Al5AgNi4 (P4/mmm, tetragonal) was studied in PET-OMat-S (machine-learned potential), where its formation enthalpy equals -0.5 eV per atom.
Cr2CoSeS3 (Imm2, orthorhombic) was studied in r²SCAN, where its formation enthalpy equals -0.9 eV per atom.
BiSe2 (C2/m) was studied in r2SCAN+D4, where its formation enthalpy equals -0.3 eV per atom.
Mg2Sr3Sb4 (C2/m, monoclinic) was studied in r2SCAN+rVV10, where its formation enthalpy equals -1.0 eV per atom.
Within r2SCAN+rVV10, Sc4Te4Se (I4/m, tetragonal) is found to have a formation enthalpy of -1.5 eV per atom.
Rb6AgF8 (P-1) was studied in r²SCAN, where its formation enthalpy equals -2.6 eV per atom.
Within r2SCAN-L, cubic ZnSe (initially R3m) is found to have a formation enthalpy of -0.8 eV per atom. As measured, it has a formation enthalpy of -170.5 kJ/mol (α, 298.15 K, third-law evaluation, transpiration vapour pressure).
Within r2SCAN+rVV10, Mo6AgSe6 (C2/m, monoclinic) is found to have a formation enthalpy of -0.5 eV per atom.
Re2NaO6 (Fm-3m, cubic) was studied in GGA-PBEsol, where its formation enthalpy equals -1.8 eV per atom.
Within r²SCAN, Mn2Ti4Hf (R-3m, rhombohedral) is found to have a formation enthalpy of 0.0 eV per atom.
Within GGA-PBEsol, AlIn6N7 (R3m, rhombohedral) (remark: doubtful: two programs disagree under PBEsol) is found to have a formation enthalpy of -0.1 eV per atom.
ordered In0.8Al0.2N (I-4m2, tetragonal) was studied in HSE, where its formation enthalpy equals -0.2 eV per atom.
Within r²SCAN, RuBa2O6 (C2/m, monoclinic) is found to have a formation enthalpy of -1.9 eV per atom.
Within r2SCAN+D3(BJ), Bi2Te5 (C2/m, monoclinic) is found to have a formation enthalpy of -0.1 eV per atom.
Within HSE, CuPdLu2 (Pmc2_1, orthorhombic) is found to have a formation enthalpy of -0.7 eV per atom.
TaTiB4 (Immm, orthorhombic) was studied in r²SCAN, where its formation enthalpy equals -0.9 eV per atom.
A 2D slab of SnTiSe4 (C2/m, monoclinic) (layer number N = 1) was studied in vdW-DF-C09 (remark: doubtful: it includes the strain energy of another functional's geometry), where its formation enthalpy equals -0.6 eV per atom.
Hf2Nb2Zn (I4/mmm) was studied in PET-OMAD-S (machine-learned potential), where its formation enthalpy equals -0.1 eV per atom.
Within HSE, BiLi3S3 (R-3, rhombohedral) is found to have a formation enthalpy of -1.0 eV per atom.
A random substitutional alloy of Nb0.062Hf0.938O2 (P2_1/c, monoclinic) was studied in r²SCAN, where its formation enthalpy equals -3.7 eV per atom.
TaAg3Se4 (P-43m, cubic) was studied in rMS-RPBEl, where its formation enthalpy equals -0.4 eV per atom.
Within r²SCAN, Cu2RhSr (R3m, rhombohedral) is found to have a formation enthalpy of -0.1 eV per atom.
RuPt4NiAl4 (Amm2) was studied in DFT-LDA (remark: doubtful: it includes the strain energy of another functional's geometry), where its formation enthalpy equals -0.6 eV per atom.
BiKBaTe3 (P2_1/m, monoclinic) was studied in vdW-DF2 (remark: doubtful: it includes the strain energy of another functional's geometry), where its formation enthalpy equals -1.1 eV per atom.
Within r²SCAN, Sr4Ti3O10 (I4/mmm) is found to have a formation enthalpy of -3.4 eV per atom.
Within vdW-DF2, AlInAu2Pt2Ti2 (P-4m2, tetragonal) is found to have a formation enthalpy of -0.5 eV per atom.
FeGa2SnO6 (P1) was studied in r2SCAN+U, where its formation enthalpy equals -1.9 eV per atom.
NaBiMgS3 (P21/m) was studied in r²SCAN, where its formation enthalpy equals -1.1 eV per atom.
Within PET-OMat-S (machine-learned potential), Co5Mg (P-62m, hexagonal) is found to have a formation enthalpy of 0.1 eV per atom.
Within MACE-MPA-0 (machine-learned potential), Nb4Ta3C2N5 (R3m, rhombohedral) is found to have a formation enthalpy of -0.9 eV per atom.
Within r²SCAN, Ga5Ag (Cmmm, orthorhombic) is found to have a formation enthalpy of 0.1 eV per atom.
La2PdNiSb2 (P-6m2) was studied in r²SCAN, where its formation enthalpy equals -1.1 eV per atom.